Calculated properties

When LuNi₄Ga₂Al intermetallic in #166 is calculated with SevenNet-0 (machine-learned potential), the conventional cell volume (hexagonal axes) is 339.1 Å³ and the number of formula units Z is 3.
We ran EAM (force field) on PtCu₅Al₂ intermetallic in #166 and found that its conventional cell volume (hexagonal axes, 24 atoms) is 309.5 Å³.
When antiperovskite OSnSr₃ in #221 is calculated with SevenNet-l3i5 (machine-learned potential), the conventional cell volume is 139.2 Å³ and the number of atoms in the cell is 5.
When Y₂TlAs₃ (yttrium thallium arsenide) in #187 is calculated with PET-MAD-S 1.6 (machine-learned potential), the conventional cell volume (Z = 1) is 153.2 Å³ and the volume per atom is 25.54 Å³.
We ran r²SCAN on La₄N₂O₂Se in #160 and found that its conventional cell volume (hexagonal axes) is 536.2 Å³, its number of atoms in the cell is 27 and its volume per atom is 19.86 Å³.
When Cu₅In intermetallic in #187 is calculated with LDA, the conventional cell volume is 76.90 Å³, the number of atoms in the cell is 6 and the volume per atom is 12.82 Å³.
We ran r²SCAN on TiZnIn₂ intermetallic in #123 and found that its conventional cell volume is 74.14 Å³, its number of atoms in the cell is 4 and its volume per atom is 18.54 Å³.
When AsBa₃Na₃Sb₂ in #189 is calculated with HSE06, the conventional cell volume is 304.8 Å³, the number of atoms in the cell is 9 and the volume per atom is 33.86 Å³.
We ran WC on AuGeRhS₄ in #74 and found that its conventional cell volume (Z = 4) is 515.1 Å³.
When Pb2NbSnO6 in I4/m is calculated with PBEsol, the conventional cell volume is 274.5 Å³, the number of formula units Z is 2 and the volume per atom is 13.73 Å³.
We ran PBEsol on SnGeSTe in R3m and found that its conventional cell volume (hexagonal axes) is 300.7 Å³ and its number of formula units Z is 3.
We ran r²SCAN on CsCl-type magnesium monoxide and found that its conventional cell volume is 18.05 Å³ and its number of formula units Z is 1.
We ran PBEsol on Li₃PdH₄ (lithium palladium hydride) in #164 and found that its conventional cell volume (Z = 1) is 65.76 Å³.
We ran r²SCAN+U on CuFeSc₂O₅ (copper iron scandium oxide) in #33 and found that its conventional cell volume (36 atoms) is 412.6 Å³.
We ran r²SCAN on Ir₅Ni intermetallic in #123 and found that its conventional cell volume is 81.66 Å³ and its number of formula units Z is 1.
We ran r²SCAN on RbKCu₂F₆ (rubidium potassium copper fluoride) in #97 and found that its conventional cell volume is 274.6 Å³ and its number of atoms in the cell is 20.